| compound | symmetry | case | observed | theory | result |
|---|---|---|---|---|---|
| NbAuAl | I4mm | - | - | DFT (r2SCAN) | small-sphere absorption in water over the 400–700 nm range 12 μm²/μm³; small-sphere absorption in water over the 700–1350 nm range 4.2 μm²/μm³ |
| Co3Si | P63/mmc | +3% biaxial strain in the (10-10) plane | unstrained Co3Si (phase not stated): band gap 0 eV (metallic, no gap) | HISS | computed band-gap energy 0.00 eV |
| NaS2 | I-42d | - | - | hybrid DFT (HSE06) | computed band-gap energy 3.09 eV |
| TiSiTe6 | C2/m | - | - | hybrid DFT (HSE06) | computed lowest direct bandgap 0.72 eV; computed Eg^SOC 0.48 eV; computed minimum direct band gap with spin-orbit coupling 0.57 eV |
| Y3CuIn2Al3 | P-62m | - | - | hybrid DFT (HSE06) | enthalpy of formation -0.55 eV per atom |
| alpha-Zn3P2 | P42/nmc | - | a = 8.113, c = 11.473 Å (tetragonal) | revPBE+D3 | unit-cell parameter a 7.934 Å; c 11.181 Å |
| Ca3Ga2O6 | I4/mmm | - | - | DFT (r2SCAN) | elastic constant C11 198 GPa; elastic constant C12 176 GPa; elastic constant C13 68.7 GPa; elastic constant C33 247 GPa; elastic constant C44 61.0 GPa; elastic constant C66 121 GPa |
| stannite-type Cu2CdSiTe4 | - | -3% uniaxial deformation along [100], cell otherwise fixed | - | PET-MAD-S 1.6 (machine-learned potential) | frequency of the lowest Γ-point optical mode (negative values denote imaginary frequencies) 41.66 cm^-1 |
| Sc2CSe | R-3m | - | - | DFT (r2SCAN) | color coordinate L* 69; CIELAB red-green coordinate a* 0.00; CIELAB yellow-blue coordinate b* 3; C*ab 3 |
| BeSeO3·H2O | P2_12_12_1 | N_O defect, lattice site 4a (0.09 0.09 0.08), growth environment most favourable for its incorporation | - | r²SCAN with HSE06 band edges | formation energy for EF in the middle of the band gap 3.37 eV |
| CaGa2O4 | Pna2_1 | O_i defect, in the growth regime where the defect forms most readily | - | r²SCAN with HSE06 band edges | E_f(q = +2, EF = E_VBM) 0.59 eV; E_f(q = +1, EF = E_VBM) 1.03 eV; E_f(q = 0, EF = E_VBM) 2.11 eV; E_f(q = -1, EF = E_VBM) 4.88 eV; E_f(q = -2, EF = E_VBM) 7.71 eV |
| MnH2C6O4S | C2/c | - | - | r²SCAN+rVV10 | energy above hull (E_hull) 200 meV/atom; crystal binding energy relative to isolated atoms 5.58 eV per atom; ρ 2.20 g/cm^3 |
| L12 PdAu3 | Pm-3m | - | - | DFT (r2SCAN) | 4d orbital population per Pd atom (occupied states) 9.5; band center ε_4d − EF of occupied Pd states -2.01 eV; 5d orbital population per Au atom (occupied states) 9.7; band center ε_5d − EF of occupied Au states -4.09 eV |
| Nb2WSe6 | C2/m | - | - | r²SCAN+rVV10 | Im ε_inter at ħω = 3 eV 6.0; Im ε_inter at ħω = 5 eV 11 |
| ScCrC2 | Pnma | - | - | DFT (r2SCAN) | shear elastic modulus 117 GPa; Young's modulus E 292 GPa |
| LiGeNbO5 | Pnma | - | - | DFT (r2SCAN) | 4s orbital population per Ge atom (occupied states) 0.5; VBM-referenced center of mass of the occupied Ge 4s partial DOS -7.01 eV; 4p orbital population per Ge atom (occupied states) 0.9; VBM-referenced center of mass of the occupied Ge 4p partial DOS -3.92 eV; 4d orbital population per Nb atom (occupied states) 2.5; VBM-referenced center of mass of the occupied Nb 4d partial DOS -3.44 eV |